Computed values

Cr<sub>4</sub>FeHf<sub>9</sub> (space group P6<sub>3</sub>/mmc) by r²SCAN -> density 11.55 g/cm³, energy above competing phases 54 meV/atom, cohesive energy 5.39 eV/atom, states at Fermi level 0.60 per eV per atom
AlBeHfIr<sub>4</sub>Sc (space group P4/mmm) by GGA-PBEsol -> density 14.71 g/cm³, energy above competing phases 129 meV/atom, states at Fermi level 0.06 per eV per atom
a-Al<sub>0.38</sub>Mg<sub>0.32</sub>La<sub>0.21</sub>Si<sub>0.09</sub>O<sub>x</sub> by a learned potential -> density 3.828 g/cm³, number density 76.458 atoms/nm³, mean coordination of the cations 4.985
CuMg4O5 (space group I4/m) by r2SCAN+U+rVV10 -> density 4.31 g/cm³
B<sub>7</sub>Cu<sub>3</sub>IO<sub>13</sub> boracite by r²SCAN -> density 4.61 g/cm³; vs lab value: density = 4.608 g/cm³ (cubic boracite, X-ray density, X-ray diffraction)
NaLa2AgTe4 (space group P2/m) by HSE -> density 5.768 g/cm³, mean distance to the nearest neighbour 3.193 Å, lattice constant a 7.679 Å, lattice constant b 4.612 Å, lattice constant c 7.990 Å, β of the conventional cell 110.8 °
amorphous Fe<sub>0.77</sub>B<sub>0.23</sub> alloy by r²SCAN (remark: a learned potential made the glass) -> density 7.30 g/cm³
Ba<sub>2</sub>Rh<sub>3</sub> (space group P-3m1) by r2SCAN+rVV10 -> density 6.21 g/cm³
NPt<sub>2</sub>Zr<sub>4</sub> (space group Fd-3m) by r²SCAN -> density 10.43 g/cm³, energy above competing phases 1 meV/atom, cohesive energy 6.87 eV/atom, states at Fermi level 0.20 per eV per atom
Al2Sb3 (space group P3m1), no spin by r2SCAN+rVV10 -> density 4.71 g/cm³, cohesive energy 3.31 eV/atom
ZnTe (zinc telluride) (space group R3m) by r²SCAN -> density 5.604 g/cm³, mean distance to the nearest neighbour 2.647 Å, lattice constant a 4.316 Å, lattice constant c 53.18 Å, mean distance from the Te site to its 4 nearest neighbours 2.648 Å; vs lab value: ZnTe (zincblende, F-43m): density = 5.72 g/cm³ (300 K)
a-Sn<sub>0.67</sub>Ga<sub>0.19</sub>Zn<sub>0.14</sub>O<sub>x</sub> by r2SCAN+rVV10 (remark: a learned potential made the glass) -> density 6.36 g/cm³
Al<sub>4</sub>FeMn (space group P4/mmm), no spin by r²SCAN -> density 4.77 g/cm³, cohesive energy 3.87 eV/atom, states at Fermi level 1.206 per eV per atom
amorphous Ga71Al21Zn8 oxide by r2SCAN+rVV10 (remark: a learned potential made the glass) -> density 4.844 g/cm³, Young's modulus 122.077 GPa, mean coordination of the cations 4.568, mean bond length 1.880 Å, formation energy -2.230 eV/atom
SrCa3Mn3TiO12 (space group Amm2) by r2SCAN+U -> density 4.72 g/cm³
AuIr<sub>2</sub>Y<sub>3</sub> (space group P4/mmm) by r²SCAN -> density 11.2 g/cm³
O<sub>24</sub>Ta<sub>5</sub>V<sub>7</sub> (space group Pm) by r2SCAN+U -> density 6.97 g/cm³, energy above competing phases 15 meV/atom
HfO<sub>6</sub>Pb<sub>2</sub>Zr (space group P4/mmm) by r²SCAN -> density 9.128 g/cm³, mean distance to the nearest neighbour 2.234 Å, lattice constant a 4.140 Å, lattice constant c 8.282 Å, mean distance from the Zr site to its 6 nearest neighbours 2.076 Å
F<sub>8</sub>MgMo (space group P-3) by r2SCAN+rVV10 -> density 3.27 g/cm³, energy above competing phases 49 meV/atom, cohesive energy 4.50 eV/atom
F<sub>4</sub>NiSr (space group Cmcm) by r²SCAN -> density 4.538 g/cm³, mean distance to the nearest neighbour 2.059 Å, lattice constant a 4.076 Å, lattice constant b 14.50 Å, lattice constant c 5.504 Å, mean distance from the Ni site to its 6 nearest neighbours 1.984 Å
BaFeIrAs2 (space group I-4m2) by r²SCAN -> density 8.34 g/cm³
Mg<sub>3</sub>Te<sub>4</sub>Zn (space group P-43m) by r²SCAN -> density 4.16 g/cm³, energy above competing phases 14 meV/atom, cohesive energy 2.88 eV/atom
AcMg<sub>4</sub>N<sub>12</sub>NaZn<sub>12</sub> (space group P1) by r2SCANh -> density 5.95 g/cm³, energy above competing phases 56 meV/atom
Fe<sub>5</sub>Mn<sub>5</sub>Si<sub>6</sub> (space group Amm2) by r²SCAN -> density 6.24 g/cm³